{"compound": "Cu₂PdMn", "space_group": "Pmmn", "method": "DFT (r2SCAN)", "energy above the convex hull [meV/atom]": 79, "cohesive energy per atom [eV per atom]": 3.97, "N(EF) [per eV per atom]": 0.39, "unenhanced Sommerfeld coefficient γ [mJ/(mol K²)]": 3.68, "mass per unit volume [g cm⁻³]": 9.06}
{"compound": "Li2RhPtCd2In2", "space_group": "P-4m2", "method": "DFT (r2SCAN)", "energy above the convex hull [meV/atom]": 2, "cohesive energy per atom [eV per atom]": 3.14, "N(EF) [per eV per atom]": 0.33, "unenhanced Sommerfeld coefficient γ [mJ/(mol K²)]": 6.24, "mass per unit volume [g cm⁻³]": 9.37, "formation energy per atom including spin-orbit coupling [eV per atom]": -0.475}